Computed values

tetragonal MgRu2Al3 in P4/mmm was studied in r2SCAN, where its mean atoms-in-molecules (AIM) basin volume for Mg equals 6.2 Å^3, its mean atoms-in-molecules (AIM) basin volume for Ru equals 25.5 Å^3 and its mean atoms-in-molecules (AIM) basin volume for Al equals 10.4 Å^3. rhombohedral Ni2Rh2Ir in R-3m was studied in r2SCAN, where its mean atoms-in-molecules (AIM) basin volume for Ni equals 11.3 Å^3, its mean atoms-in-molecules (AIM) basin volume for Rh equals 13.6 Å^3 and its mean atoms-in-molecules (AIM) basin volume for Ir equals 14.3 Å^3.